DFT results

Within LDA, KBe4As3 (space group P4/mmm) is found to have a B0 of 53 GPa.
La2NiRu2 (space group Immm) was studied in r²SCAN, where its DOS(EF) equals 0.70 per eV per atom.
Na2MnNp2S6 (space group C2/m) was studied in r²SCAN, where its total magnetic moment per atom equals 0.0 μB/atom.
Within SCAN, TiIrRhAl6 (space group P4mm) (remark: doubtful: it includes the strain energy of another functional's geometry) is found to have a ΔHf of -0.6 eV/atom.
SrMg2Sb2 (space group P-3m1) was studied in r2SCAN+rVV10, where its in-plane (ab) hole effective mass equals 0.51 mₑ and its hole effective mass along the c axis equals 0.46 mₑ.
C7H2AgI3O2 (space group P21/c) was studied in HSE06, where its calculated bandgap equals 3.4 eV.
Within r²SCAN, La2FeIr4P3 (space group P-4m2) is found to have a B0 of 186 GPa.
Ru5Ga (space group Cmmm) (on the lattice of Fe5Ga) was studied in r²SCAN, where its density of states N(E) averaged over approximately EF ± 0.2 eV equals 0.957 states/eV per atom.
Within r²SCAN, the (0001) facet of Pb2Ti12W6N21 (space group P-3) is found to have a surface formation energy of 0.0 J m-2.
RbY(SO4)2 (space group P2/c) was studied in r²SCAN, where its number of 2p electrons per oxygen atom in filled states equals 4.9 and its centroid of the occupied O 2p PDOS (E_VBM = 0) equals -2.63 eV.
Mn2(SO4)(OH)2 (space group C2/c) was studied in r2SCAN+U, where its B0 equals 80 GPa.
Within PET-OMAD-S (machine-learned potential), Ge3SnSeTe3 (space group P4/mmm) is found to have a B0 of 51 GPa.
Within PBEsol+DMFT, CoTe5 (space group P2/m) is found to have a maximum dynamically screened moment of a d shell in the paramagnetic state of 0.344 μB, a max. d-shell μ_inst of 1.358 μB and an effective mass enhancement of 1.283.
The (112) facet of CePdIn4 (space group Cmcm) (terminated by In over Pd and CeIn2) was studied in r²SCAN, where its directionally averaged tensile surface stress equals 1.3 N/m.
Within PBEsol, SnHg3Se2Te2 (space group Cmm2) is found to have a lowest Γ-point phonon frequency excluding acoustic modes (imaginary reported as negative) of 14.49 cm⁻¹.
HfNbSe4 (space group P2/m) was studied in r2SCAN+rVV10, where its mean atoms-in-molecules (AIM) basin volume for Hf equals 12.9 Å³, its mean atoms-in-molecules (AIM) basin volume for Nb equals 13.6 Å³ and its mean atoms-in-molecules (AIM) basin volume for Se equals 29.6 Å³.
Within r²SCAN, Ga2PSb (space group R3m) (+2.4% biaxial strain in the (0001) plane) (remark: without LO-TO splitting) is found to have a highest-frequency Γ mode without LO–TO splitting of 350 cm⁻¹.
Within r2SCAN+rVV10, the (110) surface of CdZnSe2 (space group I-42d) (ending in Se over CdZn, from the bulk band edges) is found to have a surface ionization energy of 6.0 eV.
A Fe interstitial (Fe_i) in bixbyite Sc2O3 was studied in DD-RSH-CAM (remark: further charges may be stable), where its (3+/2+) charge transition level above the VBM equals 2.58 eV and its (3+/2+) charge transition level below the CBM equals 4.70 eV.
Within r2SCAN+rVV10, C22H14N2 (space group P-1) is found to have a distance to the convex hull of 356 meV/atom, an atomization energy per atom of 5.36 eV/atom and a crystal density of 1.28 g/cm^3.
ScTi2Zn6 (space group P6/mmm) was studied in r²SCAN, where its unscreened free-carrier plasma energy ħω_p equals 3.89 eV, its smallest eigenvalue of the unscreened plasma frequency tensor equals 2.91 eV, its lowest plasmon excitation energy equals 14.76 eV, its total solar absorptance of an opaque surface equals 45 %, its luminous transmittance T_lum for a 10 nm thin film equals 26 % and its hyperbolic spectral bandwidth Δ(ħω) equals 0.00 eV.
amorphous Ga50Zn27In23 oxide was studied in r2SCAN+rVV10 (remark: a learned potential made the glass; this method failed its lab check; its conductivities tend to be low), where its vibrational thermal conductivity at 100 K in the Allen–Feldman model equals 0.461 W/m·K, its vibrational thermal conductivity at 150 K in the Allen–Feldman model equals 0.601 W/m·K, its vibrational thermal conductivity at 200 K in the Allen–Feldman model equals 0.695 W/m·K, its vibrational thermal conductivity at 250 K in the Allen–Feldman model equals 0.759 W/m·K, its vibrational thermal conductivity at 400 K in the Allen–Feldman model equals 0.858 W/m·K and its vibrational thermal conductivity at 500 K in the Allen–Feldman model equals 0.888 W/m·K.
Within r2SCAN+rVV10, TiReSSe3 (space group P3m1) is found to have a crystal density of 6.763 g/cm^3, a nearest-neighbor distance averaged over all atoms of 2.486 angstrom, an a-axis lattice constant of 3.475 angstrom, a c-axis lattice parameter of 11.81 angstrom and a mean distance d_avg of the 6 nearest atoms from the Re site of 2.464 angstrom.
The Sb vacancy (V_Sb) in CdSbS2Cl (space group Pnma) was studied in r2SCAN with HSE06 band edges (remark: further charges may be stable), where its (3+/+) charge transition level above the VBM equals 0.35 eV, its (3+/+) charge transition level below the CBM equals 2.06 eV, its (+/−) charge transition level above the VBM equals 1.08 eV, its (+/−) charge transition level below the CBM equals 1.33 eV, its (−/3−) charge transition level above the VBM equals 1.08 eV and its (−/3−) charge transition level below the CBM equals 1.33 eV.